Calculated properties

We ran r2SCAN+rVV10 on Nb₂Ta₂O₅F₁₀ [Imm2, No. 44] and found that its unit cell volume is 540.4 Å³ and its number of atoms in the cell is 38.